Simulation summary

We ran DFT (r2SCAN) on tetragonal Y$_{2}$VO$_{4}$(PO$_{4}$) (space group I$\bar{4}$m2) and found that its unit cell volume (Z = 2) is 304.1 Å³.
When rhombohedral BiInTe$_{3}$ (space group R$\bar{3}$m) is calculated with r²SCAN+rVV10, the unit cell volume (hexagonal axes, Z = 6) is 986.1 Å³.
We ran DFT-PBE on orthorhombic SnGe$_{2}$SiO$_{8}$ (space group Pmmm) and found that its unit cell volume is 120.5 Å³ and its number of atoms in the cell is 12.
When cubic perovskite barium titanium oxide is calculated with DFT (r2SCAN), the unit cell volume (5 atoms) is 63.88 Å³.
When orthorhombic InAl$_{4}$PAs$_{4}$ (space group Imm2) is calculated with MACE-MPA-0 (machine-learned potential), the unit cell volume is 477.6 Å³ and the number of formula units Z is 2.
We ran r²SCAN+rVV10 on rhombohedral Sc$_{2}$SiSe (space group R$\bar{3}$m) and found that its cell volume V (hexagonal axes, 12 atoms) is 245.3 Å³ and its volume per atom is 20.44 Å³.
We ran PET-OMat-S (machine-learned potential) on EuPd5 (space group P6/mmm) and found that its unit-cell volume (6 atoms) is 112.2 Å³ and its volume per atom is 18.70 Å³.
We ran r²SCAN+rVV10 on CaSnSeO6 (space group P312) and found that its conventional cell volume is 112.1 Å³, its number of formula units Z is 1 and its volume per atom is 12.45 Å³.
When Mo2SbTe3 (space group P-3m1) is calculated with r²SCAN+rVV10, the unit cell volume is 289.9 Å³ and the number of formula units Z is 2.
We ran PET-MAD-S 1.6 (machine-learned potential) on monoclinic ordered Mg$_{0.375}$Zn$_{0.625}$Te (space group Cm) and found that its conventional cell volume (32 atoms) is 972.8 Å³ and its volume per atom is 30.40 Å³.
When hexagonal BaAuP (space group P6$_{3}$/mmc) is calculated with r²SCAN+rVV10, the volume of the unit cell (6 atoms) is 152.1 Å³.
When tetragonal LiCu$_{2}$TaS$_{4}$ (space group P$\bar{4}$2m) is calculated with WC, the volume of the conventional unit cell (Z = 1) is 182.4 Å³ and the volume per atom is 22.80 Å³.
When PtSi2 (space group Fm-3m) is calculated with hybrid DFT (HSE06), the cell volume (12 atoms) is 190.8 Å³.
We ran PET-MAD-S 1.6 (machine-learned potential) on orthorhombic TlIn$_{4}$I$_{2}$Br$_{3}$ (space group Imm2) and found that its unit cell volume (Z = 2) is 771.1 Å³ and its volume per atom is 38.56 Å³.
We ran DFT (r2SCAN) on tetragonal lead hafnium oxide (space group I4/m) and found that its unit-cell volume (40 atoms) is 680.8 Å³.
We ran PET-OMAD-S (machine-learned potential) on tetragonal Pb$_{2}$GaSbO$_{6}$ (space group P4/mmm) and found that its unit-cell volume (10 atoms) is 125.5 Å³.
When tetragonal YScPt$_{2}$ (space group P4/mmm) is calculated with DFT-PBEsol, the cell volume is 75.66 Å³ and the number of atoms in the cell is 4.
We ran DFT (r2SCAN) on La5Ru2Sn (space group I4/mcm) and found that its cell volume is 924.5 Å³, its number of atoms in the cell is 32 and its volume per atom is 28.89 Å³.
When Bi4In2S9 (space group P-3c1) is calculated with r²SCAN+rVV10, the cell volume V (30 atoms) is 764.4 Å³ and the volume per atom is 25.48 Å³.
When cubic zinc(II) sulfide (space group Pa$\bar{3}$) is calculated with DFT (r2SCAN), the unit-cell volume is 290.4 Å³ and the number of atoms in the cell is 16.
When orthorhombic TaNb$_{2}$WP$_{4}$ (space group Pmm2) is calculated with optB86b-vdW, the volume of the conventional unit cell (8 atoms) is 123.6 Å³.
When monoclinic VW$_{2}$Si$_{6}$ (space group C2/m) is calculated with PET-OMat-S (machine-learned potential), the unit cell volume is 241.8 Å³ and the number of atoms in the cell is 18.
We ran DFT-PBEsol on Ga2AlP3 (space group Cc) and found that its unit-cell volume (Z = 4) is 485.1 Å³ and its volume per atom is 20.21 Å³.
We ran PET-OMat-S (machine-learned potential) on trigonal Nb$_{2}$W$_{3}$Mo$_{4}$ (space group P$\bar{3}$m1) and found that its cell volume is 147.5 Å³ and its number of atoms in the cell is 9.